Calculated properties

Task: estimate the HSE06 result for Ta<sub>4</sub>AlGe in No. 97.
Answer: softest optical mode frequency at q = 0 (negative if unstable) 99.30 cm⁻¹

Task: estimate the HSE03 result for HfPdCuIn in No. 216 (biaxially strained by +4.5% in the (110) plane, cell otherwise fixed).
Answer: softest optical mode frequency at q = 0 (negative if unstable) 70.63 cm⁻¹

Q: What does PBEsol give for CrSbF<sub>6</sub> in No. 148?
A: The softest optical mode frequency at q = 0 (negative if unstable) is 90.99 cm⁻¹.

Q: What does PET-OMAD-S (machine-learned potential) give for monoclinic WO3 in P21/c (at 5 GPa)?
A: The softest optical mode frequency at q = 0 (negative if unstable) is 40.45 cm⁻¹.